Simulation summary

When Li2SrZr2N4 (R-3m) is calculated with hybrid DFT (HSE06), the cell volume per atom is 11.9 Å³ per atom.